Calculated properties

r2SCAN gives rhombohedral Sr6CdHf(BO3)6 [R-3, #148] a per-axis rms displacement of Sr atoms from equilibrium at 0 K of 0.042 angstrom, a per-axis rms displacement of Cd atoms from equilibrium at 0 K of 0.038 angstrom, a per-axis rms displacement of Hf atoms from equilibrium at 0 K of 0.029 angstrom, a per-axis rms displacement of B atoms from equilibrium at 0 K of 0.053 angstrom and a per-axis rms displacement of O atoms from equilibrium at 0 K of 0.060 angstrom.
r2SCAN+U predicts that monoclinic AgMn3O8 [C2/m, #12] has a per-axis rms displacement of Ag atoms from equilibrium at 0 K of 0.041 angstrom, a per-axis rms displacement of Mn atoms from equilibrium at 0 K of 0.038 angstrom and a per-axis rms displacement of O atoms from equilibrium at 0 K of 0.062 angstrom.
r2SCAN+U predicts that triclinic Mg7NiSi4O16 [P-1, #2] has a per-axis rms displacement of Mg atoms from equilibrium at 0 K of 0.050 angstrom, a per-axis rms displacement of Ni atoms from equilibrium at 0 K of 0.039 angstrom, a per-axis rms displacement of Si atoms from equilibrium at 0 K of 0.040 angstrom and a per-axis rms displacement of O atoms from equilibrium at 0 K of 0.052 angstrom.
r2SCAN predicts that Mg2Al3TiS8 [R-3m] has a per-axis rms displacement of Mg atoms from equilibrium at 0 K of 0.056 angstrom, a per-axis rms displacement of Al atoms from equilibrium at 0 K of 0.054 angstrom, a per-axis rms displacement of Ti atoms from equilibrium at 0 K of 0.046 angstrom and a per-axis rms displacement of S atoms from equilibrium at 0 K of 0.050 angstrom.
r2SCAN+rVV10 predicts that hexagonal actinium chloride (AcCl3) [P63/m, #176] has a per-axis rms displacement of Ac atoms from equilibrium at 0 K of 0.033 angstrom and a per-axis rms displacement of Cl atoms from equilibrium at 0 K of 0.056 angstrom.
r2SCAN+rVV10 gives Rb2MnCrS4 [Fddd] a per-axis rms displacement of Rb atoms from equilibrium at 0 K of 0.057 angstrom, a per-axis rms displacement of Mn atoms from equilibrium at 0 K of 0.053 angstrom, a per-axis rms displacement of Cr atoms from equilibrium at 0 K of 0.047 angstrom and a per-axis rms displacement of S atoms from equilibrium at 0 K of 0.061 angstrom.
r2SCAN predicts that orthorhombic LuGaO3 has a per-axis rms displacement of Lu atoms from equilibrium at 0 K of 0.030 angstrom, a per-axis rms displacement of Ga atoms from equilibrium at 0 K of 0.035 angstrom and a per-axis rms displacement of O atoms from equilibrium at 0 K of 0.053 angstrom.
r2SCAN predicts that Ga2SbP [I-42d] has a per-axis rms displacement of Ga atoms from equilibrium at 0 K of 0.043 angstrom, a per-axis rms displacement of Sb atoms from equilibrium at 0 K of 0.037 angstrom and a per-axis rms displacement of P atoms from equilibrium at 0 K of 0.048 angstrom.
r2SCAN predicts that Gd2S3-type scandium oxide [Pnma, #62] has a per-axis rms displacement of Sc atoms from equilibrium at 0 K of 0.041 angstrom and a per-axis rms displacement of O atoms from equilibrium at 0 K of 0.054 angstrom.
r2SCAN gives monoclinic KNaZnO2 [C2/c, #15] a per-axis rms displacement of K atoms from equilibrium at 0 K of 0.067 angstrom, a per-axis rms displacement of Na atoms from equilibrium at 0 K of 0.062 angstrom, a per-axis rms displacement of Zn atoms from equilibrium at 0 K of 0.044 angstrom and a per-axis rms displacement of O atoms from equilibrium at 0 K of 0.064 angstrom.
r2SCAN+U predicts that rhombohedral Cs4KLiFe2F12 [R-3m, #166] has a per-axis rms displacement of Cs atoms from equilibrium at 0 K of 0.048 angstrom, a per-axis rms displacement of K atoms from equilibrium at 0 K of 0.055 angstrom, a per-axis rms displacement of Li atoms from equilibrium at 0 K of 0.093 angstrom, a per-axis rms displacement of Fe atoms from equilibrium at 0 K of 0.044 angstrom and a per-axis rms displacement of F atoms from equilibrium at 0 K of 0.074 angstrom.
r2SCAN gives trigonal BaPdIrO6 [P312, #149] a per-axis rms displacement of Ba atoms from equilibrium at 0 K of 0.039 angstrom, a per-axis rms displacement of Pd atoms from equilibrium at 0 K of 0.032 angstrom, a per-axis rms displacement of Ir atoms from equilibrium at 0 K of 0.028 angstrom and a per-axis rms displacement of O atoms from equilibrium at 0 K of 0.058 angstrom.
r2SCAN+rVV10 predicts that monoclinic CuPdF4 [P21/c, #14] has a per-axis rms displacement of Cu atoms from equilibrium at 0 K of 0.046 angstrom, a per-axis rms displacement of Pd atoms from equilibrium at 0 K of 0.038 angstrom and a per-axis rms displacement of F atoms from equilibrium at 0 K of 0.065 angstrom.
r2SCAN+rVV10 gives monoclinic Th(NO3)2(OH)2·2H2O [C2/c, #15] a per-axis rms displacement of Th atoms from equilibrium at 0 K of 0.031 angstrom, a per-axis rms displacement of N atoms from equilibrium at 0 K of 0.057 angstrom, a per-axis rms displacement of H atoms from equilibrium at 0 K of 0.144 angstrom and a per-axis rms displacement of O atoms from equilibrium at 0 K of 0.070 angstrom.
r2SCAN predicts that orthorhombic TiCuSi [Pnma, #62] has a per-axis rms displacement of Ti atoms from equilibrium at 0 K of 0.041 angstrom, a per-axis rms displacement of Cu atoms from equilibrium at 0 K of 0.041 angstrom and a per-axis rms displacement of Si atoms from equilibrium at 0 K of 0.046 angstrom.
r2SCAN gives tetragonal BaLa2ZnO5 [I4/mcm, #140] a per-axis rms displacement of Ba atoms from equilibrium at 0 K of 0.038 angstrom, a per-axis rms displacement of La atoms from equilibrium at 0 K of 0.033 angstrom, a per-axis rms displacement of Zn atoms from equilibrium at 0 K of 0.040 angstrom and a per-axis rms displacement of O atoms from equilibrium at 0 K of 0.064 angstrom.